Computed values

With HSE06+D3, we obtain for ScInSe₃ (space group Cmc2₁) a calculated energy gap of 1.3 eV. Calculations on spinel Sn₃N₄ with HSE06 yield a calculated energy gap of 1.6 eV. Experimentally, it has a band gap of 1.55 eV (γ, spinel).